Calculations on CdSb-type zinc monoantimonide with GGA-PBEsol yield a unit cell volume (16 atoms) of 380.1 Å³. Calculations on cubic CoAl2 (No. 225) with r2SCAN+rVV10 yield a unit cell volume of 175.5 Å³ and a number of formula units Z of 4. Calculations on tetragonal MoCo (No. 123) with AM05 yield a unit cell volume (2 atoms) of 24.81 Å³. Calculations on lithium niobate-type magnesium metatitanate with r2SCAN meta-GGA yield a unit cell volume (hexagonal axes, 30 atoms) of 305.7 Å³. With PET-MAD-S 1.6+D3(BJ) (machine-learned potential), we obtain for orthorhombic Al6As4SbP (No. 21) a unit cell volume (24 atoms) of 555.8 Å³. Calculations on hexagonal ScNbN2 (No. 194) with r2SCAN meta-GGA yield a unit cell volume of 86.71 Å³ and a number of formula units Z of 2. With r2SCAN+D3(BJ)-ATM, we obtain for tetragonal Ca2La4In2SO (No. 139) a unit cell volume (20 atoms) of 564.1 Å³ and a volume per atom of 28.20 Å³. Calculations on orthorhombic CoPt3Cu5 (No. 42) with r2SCAN meta-GGA yield a unit cell volume (Z = 4) of 466.0 Å³. With r2SCAN meta-GGA, we obtain for HfFeGe (P-62m) a unit cell volume (9 atoms) of 139.9 Å³. With r2SCAN meta-GGA, we obtain for trigonal GeSiC2 (No. 156) a unit cell volume of 139.6 Å³ and a number of formula units Z of 3. With r2SCAN meta-GGA, we obtain for orthorhombic InB4P4Sb (No. 44) a unit cell volume of 303.5 Å³, a number of formula units Z of 2 and a volume per atom of 15.18 Å³. With GGA-PBE, we obtain for TiGeSi (F222) a unit cell volume of 363.5 Å³ and a number of atoms in the cell of 24.